Computed values

PrRuSi2 (P21/m) was studied in DFT-r2SCAN, where its average Pr Bader charge equals 1.50 e, its average Ru Bader charge equals -1.22 e and its average Si Bader charge equals -0.14 e.
Within r2SCAN+rVV10, Y8Au3Te4Se (R-3m) is found to have an average Y Bader charge of 1.74 e, an average Au Bader charge of -2.17 e, an average Te Bader charge of -1.46 e and an average Se Bader charge of -1.59 e.
lambda-MnO2 was studied in r2SCAN+U, where its average Mn Bader charge equals 1.99 e and its average O Bader charge equals -0.99 e.
Within DFT-r2SCAN, FrPaO3 (Pm-3m) is found to have an average Fr Bader charge of 0.84 e, an average Pa Bader charge of 2.94 e and an average O Bader charge of -1.26 e.
Within DFT-r2SCAN, K6CdF8 (Fm-3m) is found to have an average K Bader charge of 0.88 e, an average Cd Bader charge of 1.45 e and an average F Bader charge of -0.84 e.
Within r2SCAN+U, La2FeSbO7 (Imma) is found to have an average La Bader charge of 2.16 e, an average Fe Bader charge of 1.96 e, an average Sb Bader charge of 3.04 e and an average O Bader charge of -1.33 e.
AgTaS2 (P63/mmc) was studied in DFT-r2SCAN, where its average Ag Bader charge equals 0.31 e, its average Ta Bader charge equals 1.65 e and its average S Bader charge equals -0.98 e.
Ba2Cu2RhO6 (C2/m) was studied in r2SCAN+U, where its average Ba Bader charge equals 1.58 e, its average Cu Bader charge equals 0.92 e, its average Rh Bader charge equals 1.70 e and its average O Bader charge equals -1.12 e.
Within r2SCAN+U, Ba10CuZn4W5O30 (P-1) is found to have an average Ba Bader charge of 1.60 e, an average Cu Bader charge of 1.29 e, an average Zn Bader charge of 1.40 e, an average W Bader charge of 3.14 e and an average O Bader charge of -1.29 e.
Within r2SCAN+U, Ba2CoTaO6 (I4/mmm) is found to have an average Ba Bader charge of 1.59 e, an average Co Bader charge of 1.75 e, an average Ta Bader charge of 2.94 e and an average O Bader charge of -1.31 e.
ordered In0.5Al0.5N (I-42d) was studied in DFT-r2SCAN, where its average In Bader charge equals 1.52 e, its average Al Bader charge equals 2.48 e and its average N Bader charge equals -2.00 e.
Within DFT-r2SCAN, ZnGa8Al2 (C2/m) is found to have an average Zn Bader charge of -0.04 e, an average Ga Bader charge of -0.19 e and an average Al Bader charge of 0.80 e.
Within DFT-r2SCAN, ScV2Fe9 (R-3m) is found to have an average Sc Bader charge of 1.60 e, an average V Bader charge of 0.88 e and an average Fe Bader charge of -0.37 e.
LaRh2GeP (P4/nmm) was studied in DFT-r2SCAN, where its average La Bader charge equals 1.58 e, its average Rh Bader charge equals -0.57 e, its average Ge Bader charge equals 0.04 e and its average P Bader charge equals -0.48 e.
K2YbCdAs2 (P-4m2) was studied in r2SCAN+rVV10, where its average K Bader charge equals 0.75 e, its average Yb Bader charge equals 1.34 e, its average Cd Bader charge equals 0.18 e and its average As Bader charge equals -1.51 e.
Within DFT-r2SCAN, Mg3InGa8 (P3m1) is found to have an average Mg Bader charge of 1.44 e, an average In Bader charge of -0.06 e and an average Ga Bader charge of -0.53 e.
Bi2Pd3RhO8 (P-1) was studied in DFT-r2SCAN, where its average Bi Bader charge equals 1.93 e, its average Pd Bader charge equals 0.95 e, its average Rh Bader charge equals 1.42 e and its average O Bader charge equals -1.02 e.
Within r2SCAN+rVV10, Rb3CePa2Te6 (C2/m) is found to have an average Rb Bader charge of 0.77 e, an average Ce Bader charge of 1.63 e, an average Pa Bader charge of 1.80 e and an average Te Bader charge of -1.26 e.
Within r2SCAN+rVV10, C20H32Cl9In3P4 (P1) is found to have an average In Bader charge of 1.56 e, an average C Bader charge of -0.42 e, an average P Bader charge of 1.76 e, an average H Bader charge of 0.08 e and an average Cl Bader charge of -0.65 e.
Within r2SCAN+rVV10, KCdZnBr5 (C2/c) is found to have an average K Bader charge of 0.86 e, an average Cd Bader charge of 1.10 e, an average Zn Bader charge of 1.03 e and an average Br Bader charge of -0.60 e.
Mg6SiO8 (Fm-3m) was studied in DFT-r2SCAN, where its average Mg Bader charge equals 1.75 e, its average Si Bader charge equals 3.29 e and its average O Bader charge equals -1.72 e.
Within r2SCAN+U, SrNiF5 (P212121) is found to have an average Sr Bader charge of 1.77 e, an average Ni Bader charge of 1.73 e and an average F Bader charge of -0.70 e.
Within r2SCAN+rVV10, RbCuIrBr6 (C2) is found to have an average Rb Bader charge of 0.86 e, an average Cu Bader charge of 0.83 e, an average Ir Bader charge of 0.74 e and an average Br Bader charge of -0.41 e.
Within DFT-r2SCAN, YCo2B2C (I4/mmm) is found to have an average Y Bader charge of 1.86 e, an average Co Bader charge of -0.04 e, an average B Bader charge of 0.35 e and an average C Bader charge of -2.49 e.